First-principles data

FePt5 [C2/m] / EAM (force field) / cell volume: 171.2 Å³ / number of atoms in the cell: 12
InNbO4 [Cmmm] / PBE / cell volume (12 atoms): 152.3 Å³
Ag7Zr4O12 [P31m] / r2SCAN / cell volume (Z = 1): 372.8 Å³ / volume per atom: 16.21 Å³
AuZnGe [#216] / PBEsol / cell volume (12 atoms): 221.5 Å³ / volume per atom: 18.46 Å³
NbSiP [#129] / TPSS / cell volume: 90.72 Å³ / number of atoms in the cell: 6
CsRb$_{2}$CoO$_{4}$ [#119] / vdW-DF2 / cell volume (16 atoms): 350.4 Å³ / volume per atom: 21.90 Å³
CdSnO$_{2}$ [#122] / r2SCAN / cell volume: 282.0 Å³ / number of atoms in the cell: 16 / volume per atom: 17.63 Å³
Ca$_{2}$TiGeO$_{6}$ [#87] / HSE06 / cell volume: 214.2 Å³ / number of formula units Z: 2 / volume per atom: 10.71 Å³